Task: estimate the r2SCAN result for monoclinic Ti<sub>5</sub>VC<sub>3</sub> (C2/m).
Answer: E<sub>f</sub> -0.70 eV atom⁻¹

Task: estimate the r2SCAN result for Y2Pd3Pt3 (Pmmm).
Answer: V<sub>zz</sub>(Y) -1.42 ×10²¹ V/m² and η<sub>Q</sub>(Y) 0.91

Task: estimate the r2SCAN result for monoclinic Sr<sub>2</sub>Hf<sub>3</sub>O<sub>8</sub> (C2/m).
Answer: Fröhlich effective mass for holes 3.3 m0 and electron effective mass in the Fröhlich model 1.4 m0

Task: estimate the HSE06 result for tetragonal ScGeMoO<sub>6</sub> (P4<sub>2</sub>nm).
Answer: calculated band gap 2.40 eV

Task: estimate the r²SCAN+rVV10 with HSE06 band edges result for scandium-site nickel in rhombohedral ScInSe<sub>2</sub> (R3m) (remark: further charges may be stable).
Answer: N<sub>unpaired</sub> (q = -1) 2 and N<sub>unpaired</sub> (q = -3) 0.00

Q: What does r²SCAN+rVV10 give for monoclinic FrCoP (C2/m)?
A: The calculated E<sub>gap</sub> with SO coupling is 0.00 eV.

Task: estimate the AM05 result for tetragonal CuGa<sub>3</sub>P<sub>2</sub>Se<sub>2</sub> (P-4m2).
Answer: E<sub>f</sub> -0.43 eV atom⁻¹

Task: estimate the rVV10 result for rhombohedral BiSbAs<sub>2</sub> (R3m) (+1% [1-100] uniaxial strain, lateral dimensions fixed) (remark: doubtful).
Answer: avg. Fermi velocity v<sub>F</sub> 4.759 10⁵ m/s

Task: estimate the r²SCAN+rVV10 result for Fr2LaInCl6 (Fm-3m).
Answer: 5d-projected electron count per La site in the occupied bands 1.6, 4f-projected electron count per La site in the occupied bands 0.2, barycentre of the filled part of the La 4f band referenced to the valence band edge E<sub>v</sub> -2.80 eV, 5s-projected electron count per In site in the occupied bands 1.9, barycentre of the filled part of the In 5s band referenced to the valence band edge E<sub>v</sub> -2.10 eV and 5p-projected electron count per In site in the occupied bands 0.8

Task: estimate the AM05 result for orthorhombic HfGe<sub>2</sub>SiO<sub>8</sub> (Pmmn).
Answer: hole effective mass m<sub>h</sub>* harmonically averaged over directions 1.528 m0

Task: estimate the HSE06 result for SrTaAsO6 (P312).
Answer: ε<sub>∞</sub> 3.44, real part of the refractive index 1.85, n<sub>max</sub> − n<sub>min</sub> 0.246, below-gap reflectance 0.090 and α<sub>e</sub> 13.0 Å³ per formula unit

Q: What does r2SCAN give for La2CoRhN (P4/mmm)?
A: The total magnetic moment per atom is 0.00 Bohr magnetons per atom.

Task: estimate the r2SCAN result for trigonal La<sub>3</sub>Rh<sub>4</sub>Bi<sub>2</sub>Sb<sub>2</sub> (P-3m1).
Answer: interband part of Im ε(ω) at a photon energy of 0.5 eV 30, interband part of Im ε(ω) at a photon energy of 0.75 eV 37, interband part of Im ε(ω) at a photon energy of 1 eV 27, interband part of Im ε(ω) at a photon energy of 1.25 eV 26, interband part of Im ε(ω) at a photon energy of 1.5 eV 20 and interband part of Im ε(ω) at a photon energy of 2 eV 15

Q: What does r2SCAN give for tetragonal ZrGaAl<sub>2</sub> (I4/mmm) (under 10 GPa pressure)?
A: The cell parameter a is 3.819 Å, the c-axis length is 8.861 Å, the mass per unit volume is 5.524 g cm⁻³, the average nearest-neighbour interatomic distance is 2.700 Å, the shortest Ga nearest-neighbour distance is 2.700 Å and the longest Ga–neighbour distance in the first coordination sphere is 2.925 Å.

Q: What does r²SCAN+rVV10 give for cubic CaS(100) with a cubic BaO(100) overlayer?
A: The work of separation is 0.988 J m-2, the minimum interfacial distance is 2.62 Å and the interface dipole (ID) is -2.21 eV.

Task: estimate the r2SCAN result for tetragonal VNi<sub>6</sub>Ge (P4/mmm).
Answer: mass per unit volume 8.98 g cm⁻³, energy above the convex hull of competing phases 53 meV per atom, cohesive energy of the solid 4.74 eV atom⁻¹ and N(E<sub>F</sub>) 0.92 per eV per atom